{"formula": "monoclinic Ta₈NbMo₂", "sg": "C2/m", "xc": "r2SCAN meta-GGA", "plasma frequency [eV]": 5.47, "rms Fermi velocity [×10⁵ m/s]": 4.53, "resistivity times mean free path [×10⁻¹⁶ Ω m²]": 8.17, "lowest plasma frequency [eV]": 5.08, "highest plasma frequency [eV]": 5.87, "resistivity times mean free path along best axis [×10⁻¹⁶ Ω m²]": 7.33}